La3SbO4Cl4 (Pmm2), at 300 K; r²SCAN; lattice contribution to the thermal conductivity 2.1 W/m-K; k_L (no isotope scattering) 2.1 W/m-K; lattice thermal conductivity κ_L for 100 nm grains 1.8 W/m-K; thermal diffusivity due to phonons 1.1 mm²/s; constant-volume volumetric heat capacity ρc_v 1.90 MJ/(m³ K); heat-capacity-weighted phonon–phonon linewidth in per cent of frequency 3.9
MgSe₀.₇₅₆S₀.₂₄₄ (F4̄3m, cubic), randomly substituted solid solution; r²SCAN+rVV10; mixing enthalpy 4.0 meV atom⁻¹; mixing enthalpy interaction parameter 0.043 eV per shared site; D_calc 3.03 g/cm3; volume expansion relative to Vegard's rule -0.1 %
BaZnGeSe₄ (Ama2, orthorhombic), at 600 kelvin; r²SCAN+rVV10; lattice thermal conductivity along the a axis 0.72 W/m-K; κ_lat (b axis) 0.85 W/m-K; κ_lat (c axis) 1.4 W/m-K
CsAcS₂ (R3̄m, rhombohedral); r²SCAN; volume per atom 35.3 Å3/atom
Y₅PS₄ (I4/m, tetragonal); r²SCAN; optical reflectivity R at 450 nm 5 %; optical reflectivity R at 550 nm 54 %; optical reflectivity R at 633 nm 79 %; optical reflectivity R at 650 nm 81 %
La on BP (110); r²SCAN with HSE06 band edges (remark: this method failed a lab check: a barrier's change between two contacts on one III–V crystal; this method failed a lab check: a barrier's change between two nitrides or other such compounds on Si or Ge); barrier height Φ_Bn 1.24 eV; barrier height Φ_Bp 0.71 eV
Cd₂GeBr₆ (P3̄1m, trigonal); r²SCAN+rVV10; convex hull distance ΔE_hull 10 meV atom⁻¹; cohesive energy 2.61 eV/atom; D_calc 4.95 g/cm3
Zn2Ti3O8 (R-3m); r²SCAN; Bader partial charge averaged over Zn sites 1.37 e; Bader partial charge averaged over Ti sites 2.33 e; Bader partial charge averaged over O sites -1.22 e
ScNiRu₂B (P4/mmm, tetragonal); r²SCAN; heat of formation -0.43 eV/atom
CaLaAgZn (F4̄3m, cubic); r²SCAN; unscreened intraband plasma energy 3.85 eV; ħω of the lowest plasmon 3.58 eV; optical transparency window width ΔE above the plasmon 0.00 eV; −ε_1/ε_2 at 633 nm 0.24; solar absorptance of an opaque sample 41 %; visible light transmittance of a 10 nm film 35 %
CuGa₂ (I4/mcm, tetragonal); r²SCAN; heat of formation -0.03 eV/atom
amorphous La63Ti37 oxide; r²SCAN+rVV10 (remark: a learned potential made the glass); ε_∞ 4.40; static relative permittivity 23.3